According to DFT (r2SCAN), W7Ge3 in P4/mmm has a ρ_calc of 16.14 g cm⁻³, a signed distance to the hull of all other phases (positive above) of 334 meV per atom, an E_coh of 6.41 eV atom⁻¹ and a total DOS at the Fermi energy of 0.41 per eV per atom.
At the hybrid DFT (HSE06) level, N_O in amorphous Hf2Si2N2O5 (remark: this method missed its lab check in oxides; a learned potential made the glass) shows a site-to-site standard deviation of the vertical transition level (0 → -1) relative to the valence band maximum of 0.28 eV.